Calculations on Bi2GaY5 [Pnma] with r²SCAN+rVV10 yield a total magnetic moment of 1.89 μB per formula unit.

With PBE, we obtain for TbMgIn [P-62m] (remark: 4f moments left out) a total magnetic moment of 0.00 μB per formula unit.

With r²SCAN+rVV10, we obtain for Zr2AlSb3 [P-4m2] a total magnetic moment of 0.00 μB per formula unit.

Calculations on MoO(OH)2·H2O [Pc] with r²SCAN+U+rVV10 yield a total magnetic moment of 0.00 μB per formula unit.

Calculations on La2SI [R-3m] with r²SCAN+rVV10 yield a total magnetic moment of 0.00 μB per formula unit.

With r²SCAN+rVV10, we obtain for Ag2ZnSnSe2S2 [P1] a total magnetic moment of 0.00 μB per formula unit.

With r2SCAN, we obtain for MoN (molybdenum mononitride) [P21/c] a total magnetic moment of 0.00 μB per formula unit.

Calculations on Hf4C3Br2 [P-3m1] with r²SCAN+rVV10 yield a total magnetic moment of 0.00 μB per formula unit.

With r²SCAN+rVV10, we obtain for LaAsS [Pnma] a total magnetic moment of 0.00 μB per formula unit.

With r2SCAN, we obtain for libethenite (copper hydroxide phosphate) a total magnetic moment of 0.00 μB per formula unit.

Calculations on CrTaN2 [Pmm2] with r2SCAN (remark: another spin order may be lower) yield a total magnetic moment of 0.99 μB per formula unit.

Calculations on CrCaB4 [Cmmm] with r2SCAN yield a total magnetic moment of 0.00 μB per formula unit.

Calculations on HfTi2CrN4 [Cm] with PBEsol (remark: another spin order may be lower) yield a total magnetic moment of 0.83 μB per formula unit.

Calculations on Ru3HfB [P4/mbm] with r2SCAN yield a total magnetic moment of 0.00 μB per formula unit.

With r2SCAN, we obtain for GaPd4Ni2Si5 [Pmn21] a total magnetic moment of 0.00 μB per formula unit.

With PBE, we obtain for BaSrDyTaO6 [F-43m] (remark: another spin order may be lower) a total magnetic moment of 5.0 μB per formula unit.